DFT results

IrIn8O8 (I4/mmm), V_O^{0}, 34 atoms/cell
functional: DFT (PBEsol)
DOS within ~0.4 eV of EF: 0.182 states/eV per atom
net μ_spin per cell: 0.000 μ_B
largest single-site spin moment (m_max): 0.000 μ_B

Mg4Pd5Sn6 (Cm), Ag substituting for Mg (site 3 of 4), 1 in 12
functional: DFT (r2SCAN)
DOS within ~0.4 eV of EF: 0.378 states/eV per atom

V2FeRu (P4/mmm), 1/1 SL
functional: TM
DOS within ~0.4 eV of EF: 1.050 states/eV per atom
spin polarisation near the Fermi level: 36.89 %
largest single-site spin moment (m_max): 1.623 μ_B

SnGe2 (I-4m2)
functional: optB86b-vdW
DOS within ~0.4 eV of EF: 0.083 states/eV per atom

Y3C2 (C2/m)
functional: optPBE-vdW
DOS within ~0.4 eV of EF: 0.483 states/eV per atom

Y2ScRh3Ni3In3 (Imm2), (010)-plane biaxial strain: -0.5%
functional: HSE12s
DOS within ~0.4 eV of EF: 0.426 states/eV per atom
strain energy per atom: 0.639 meV atom⁻¹
mean in-plane stress σ∥ (positive = tensile): -1.260 GPa

Y2Pt3PdGe4 (C222), Ag_Pt (4-fold site), substituted fraction x = 1/9
functional: DFT (PBEsol)
DOS within ~0.4 eV of EF: 0.460 states/eV per atom

Au12Ge (Im-3), Pd_Au, substituted fraction x = 1/24
functional: DFT (r2SCAN)
remark: doubtful
DOS within ~0.4 eV of EF: 0.348 states/eV per atom

CuGaSn3O8 (Cm), Cu_Sn^{0} (site 1 of 2), 26 atoms/cell
functional: DFT (r2SCAN)
DOS within ~0.4 eV of EF: 0.399 states/eV per atom

Zr3Sc3Ru2Pt4 (I4/mmm)
functional: HISS
DOS within ~0.4 eV of EF: 0.432 states/eV per atom

Ru6Ta5MoNi4 (Fmm2)
functional: DFT (PBEsol)
DOS within ~0.4 eV of EF: 1.010 states/eV per atom
formation energy referenced to the P4mm phases of Ru3Mo3Ni2 and Ru3Ta3Ni2: -20.20 meV atom⁻¹

Zr5SnSb2 (C2/c), H_i^{0}, 32 atoms/cell
functional: DFT (PBEsol)
DOS within ~0.4 eV of EF: 0.748 states/eV per atom